Simulation summary

formula	symmetry	functional	remark	result
CaCr2O6	C2/m, monoclinic	r²SCAN+U	-	unit cell volume (18 atoms) 254.5 Å³
Ba2CoZnN2	Pmmm, orthorhombic	DFT (PBEsol)	-	unit cell volume (6 atoms) 113.5 Å³
NbMoTiVO8	Cm, monoclinic	MACE-MPA-0 (machine-learned potential)	-	unit cell volume (Z = 2) 323.1 Å³; volume per atom 13.46 Å³
Cu2Al3	P-3m1, trigonal	r²SCAN+rVV10	-	unit cell volume 72.20 Å³; number of formula units Z 1; volume per atom 14.44 Å³
Co5RhPt2	P3m1, trigonal	MACE-MPA-0 (machine-learned potential)	-	unit cell volume 103.5 Å³; number of atoms in the cell 8
Ru2OsP12	P1	PET-OMAD-S (machine-learned potential)	-	unit cell volume 230.3 Å³; number of atoms in the cell 15
FeCoPtNi	Pmmm, orthorhombic	DFT (PBEsol)	-	unit cell volume 47.64 Å³; number of formula units Z 1
Ca4FeNi2C5	C2/m, monoclinic	hybrid DFT (HSE06)	not the ground state; doubtful: the cell isn't fully relaxed	unit cell volume (Z = 2) 388.6 Å³; volume per atom 16.19 Å³
CdHg3Se3S	R3m	mBEEF	-	unit cell volume (hexagonal axes, 24 atoms) 687.9 Å³
In3Al5O12	Ia-3d	DFT (r2SCAN)	-	unit cell volume 1658 Å³; number of atoms in the cell 160
BiSbO4	I41/a	PET-OMAD-S (machine-learned potential)	-	unit cell volume (24 atoms) 324.1 Å³
Sn2VO3(BO3)	P21, monoclinic	r²SCAN+rVV10	-	unit cell volume 261.4 Å³; number of atoms in the cell 20
Ba2BiInO6	Pn-3, cubic	DFT (r2SCAN)	-	unit cell volume (Z = 4) 606.8 Å³
FeGa6Ge2	P-62m, hexagonal	AM05	-	unit cell volume 147.2 Å³; number of atoms in the cell 9; volume per atom 16.35 Å³
TlBaCu4Se4	Cmmm, orthorhombic	DFT (r2SCAN)	-	unit cell volume 427.4 Å³; number of atoms in the cell 20
ordered Hf0.5Ti0.5Se2	P-3m1, trigonal	PBE+D3(BJ)	-	unit cell volume 134.3 Å³; number of atoms in the cell 6; volume per atom 22.38 Å³